Within r2SCAN+rVV10, Nowotny–Juza LiZnN (110) covered by rhombohedral Al2O3 (01-12) is found to have a separation work of 1.92 J/m2, a shortest interatomic distance across the interface of 1.83 angstrom and an interface dipole barrier of 0.940 eV.
Within r2SCAN+U, K4Fe4(PO4)5 (space group Cc, no. 9) is found to have an electron effective mass mn* (density of states) of 17 m_0, a conduction band effective density of states Nc at 300 K of 1.7e+21 cm^-3, a splitting between the lowest CB and the next like-spin CB of 0.06 eV, a mdh* of 18 m_0, a valence-band effective DOS at 300 K of 1.9e+21 cm^-3 and a splitting between the top valence band and the next same-spin band of 1.36 eV.
Cu2HfSeS2 (space group C2/m, no. 12) was studied in DFT-r2SCAN, where its stiffness coefficient c44 equals 10.0 GPa, its stiffness coefficient c55 equals 38.0 GPa, its stiffness coefficient c66 equals 23.6 GPa, its stiffness coefficient c15 equals 15.6 GPa, its stiffness coefficient c25 equals 14.0 GPa and its stiffness coefficient c35 equals 17.9 GPa.
Within r2SCAN+U, Li4CrVO6 (space group C2, no. 5) is found to have an electron effective mass of 9.70 m_0.
Neutral v_Sc in ScGa3N4 (space group Cm, no. 8) (Sc-rich) was studied in DFT-r2SCAN, where its formation energy before geometry optimization equals 9.85 eV and its ΔM_net equals 3 Bohr magnetons.
V_O in Al4SnO7 (space group Pmn21, no. 31) (site 4b at 0.15 0.2 0.66, in the growth that favours it most) was studied in r2SCAN with HSE06 band edges (remark: further charges may be stable), where its midgap formation energy equals 2.42 eV.
FeNpBr6 (space group P-31m, no. 162) was studied in r2SCAN+U+rVV10, where its electron effective mass mn* (density of states) equals 11 m_0, its conduction band effective density of states Nc at 300 K equals 9.1e+20 cm^-3, its splitting between the lowest CB and the next like-spin CB equals 0.08 eV, its valence-band hole effective mass equals 5.5 m_0, its mdh* equals 4.9 m_0 and its valence-band effective DOS at 300 K equals 2.7e+20 cm^-3.
MgCdZn2O4 (space group R3m, no. 160) was studied in SevenNet-l3i5 (machine-learned potential), where its lowest Γ-point phonon frequency excluding acoustic modes (imaginary reported as negative) equals 46.45 cm-1.
Sn4SeS3 (space group Pmn21, no. 31) was studied in r2SCAN+rVV10, where its electric field gradient Vzz at Se equals 3.85 ×10²¹ V/m² and its asymmetry parameter η of the Se EFG tensor equals 0.04.
C15 ScIr2 (space group Fd-3m) was studied in RPBE, where its unit-cell parameter a equals 7.443 angstrom. Measurements on ScIr2 (Fd-3m) find a = 7.346 Å (C15 Cu2Mg type).
Valence-band holes in wollastonite-type CaGeO3 was studied in r2SCAN + SOC (remark: The holes are so heavy that they may hop rather than move in bands, which the calculation assumes), where its Seebeck coefficient at 900 K and a carrier concentration of 1e+18 cm⁻³ equals 834 uV/K, its Seebeck coefficient at 900 K and a carrier concentration of 1e+19 cm⁻³ equals 636 uV/K, its Seebeck coefficient at 900 K and a carrier concentration of 1e+20 cm⁻³ equals 437 uV/K and its Seebeck coefficient at 900 K and a carrier concentration of 1e+21 cm⁻³ equals 241 uV/K.
GaAl2As3 (space group P3m1, no. 156) (+1% biaxial strain in the (10-10) plane) was studied in DFT-HSE06, where its calculated Eg^dir equals 1.887 eV.
Within DFT-r2SCAN, the (110) surface of Zn2SnGeAs4 (space group I-4) (ending in As over ZnGe, from the bulk band edges) is found to have a valence band maximum below the vacuum level of 5.1 eV.
Ba3ZrTi2O9 (space group P63/mmc, no. 194) was studied in DFT-r2SCAN, where its formation energy per atom equals -3.5 eV per atom.
Mg2AsN3 (space group Cmc21, no. 36) (on the lattice of Mg2SbN3) was studied in GW (G0W0@r2SCAN), where its calculated Eg equals 3.6 eV.
Within DFT-r2SCAN, LaCu6Ge2 (space group P4/mmm) is found to have a DOS(EF) of 0.35 per eV per atom.
KHCl2 (space group R-3m, no. 166) (on the lattice of KHBr2) was studied in HISS, where its compression modulus equals 4 GPa.
Within DFT-HSE06, CuSbTe2 (space group Cmc21, no. 36) is found to have a calculated smallest direct band-gap energy Eg,dir of 0.92 eV.
NbV3O8 (space group Pmma, no. 51) was studied in r2SCAN+U, where its formation energy per atom equals -2.6 eV per atom.
Electrons in Cs2TeOF4 (space group Cmcm) was studied in HSE06 + SOC, where its Seebeck coefficient at 900 K and a carrier concentration of 1e+18 cm⁻³ equals -786 uV/K, its Seebeck coefficient at 900 K and a carrier concentration of 1e+19 cm⁻³ equals -587 uV/K, its Seebeck coefficient at 900 K and a carrier concentration of 1e+20 cm⁻³ equals -388 uV/K and its Seebeck coefficient at 900 K and a carrier concentration of 1e+21 cm⁻³ equals -188 uV/K.
Ca2Ni3CuSb4 (space group P-4m2, no. 115) was studied in DFT-r2SCAN, where its ρλ along the worst axis equals 23.9 ×10⁻¹⁶ Ω m².
Within DFT-r2SCAN, V2AuGa (space group P4/mmm, no. 123) is found to have a L* (CIELAB colour) of 75, a colour parameter a* of 0.00, a b* coordinate in CIELAB colour space of -4 and a chroma (C*ab) of 4.
Within r2SCAN and r2SCAN+rVV10, In2TeS2 (space group I41md, no. 109) is found to have a max. EO coefficient rij of 2.11 pm/V, a largest EO figure of merit n³r of 26.0 pm/V and a largest electro-optic n³r normalised to the permittivity along the field of 3.67 pm/V.
CaAlGa3O7 (space group P1, no. 1) was studied in DFT-HSE06, where its maximum distance from O to its first-shell neighbors equals 1.888 angstrom.